Within MACE-MPA-0 (machine-learned potential), trigonal Hg<sub>4</sub>OTe<sub>3</sub> (space group No. 156) is found to have a conventional cell volume (8 atoms) of 257.9 Å³.